{"compound": "DyIrSi3", "space_group": "I4mm, #107", "method": "MVS", "remark": "doubtful: the cells may be in different spin or electronic states, so their differences needn't come from the stated change; other calculations of this phase find no net moment", "total magnetic moment [μB per formula unit]": 4.68}
{"compound": "FeGeSi", "space_group": "Cmmm", "method": "DFT-r2SCAN", "remark": "another spin order may be lower", "total magnetic moment [μB per formula unit]": 1.27}
{"compound": "NaMgH3", "space_group": "Pnma", "method": "DFT-r2SCAN", "total magnetic moment [μB per formula unit]": 0.00}
{"compound": "Bi2O3", "space_group": "P-3m1, #164", "method": "DFT-PBEsol", "total magnetic moment [μB per formula unit]": 0.00}
{"compound": "BiGeO5Sn", "space_group": "C2/c, #15", "method": "DFT-r2SCAN", "total magnetic moment [μB per formula unit]": 0.00}
{"compound": "AlAs3HgSi5", "space_group": "P1, #1", "method": "r²SCAN+rVV10", "total magnetic moment [μB per formula unit]": 0.00}
{"compound": "Eu2Fe3Os", "space_group": "P63/mmc, #194", "method": "PBE+U", "remark": "another spin order may be lower", "total magnetic moment [μB per formula unit]": 6.8}
{"compound": "Li2VF4", "space_group": "Imma", "method": "DFT-r2SCAN", "total magnetic moment [μB per formula unit]": 0.00}
{"compound": "FeO6Sr2Te", "space_group": "P-1, #2", "method": "r²SCAN+U", "total magnetic moment [μB per formula unit]": 0.00}
{"compound": "Ba6O14Ru3", "space_group": "P3, #143", "method": "DFT-r2SCAN", "total magnetic moment [μB per formula unit]": 0.00}
{"compound": "WIr2", "space_group": "Immm", "method": "DFT-r2SCAN", "total magnetic moment [μB per formula unit]": 0.00}
{"compound": "Au3Ni13", "space_group": "Amm2, #38", "method": "DFT-r2SCAN", "total magnetic moment [μB per formula unit]": 9.73}
{"compound": "Ag2AsIn", "space_group": "F-43m, #216", "method": "r²SCAN+rVV10", "total magnetic moment [μB per formula unit]": 0.00}
{"compound": "Eu10Hg3Ru", "space_group": "P63/mmc, #194", "method": "PBE+U", "remark": "another spin order may be lower", "total magnetic moment [μB per formula unit]": 74.97}
{"compound": "S5SbSc2", "space_group": "P-3m1, #164", "method": "r²SCAN+rVV10", "total magnetic moment [μB per formula unit]": 0.00}
{"compound": "AlFe2", "space_group": "P-3m1, #164", "method": "DFT-PBEsol", "total magnetic moment [μB per formula unit]": 4.13}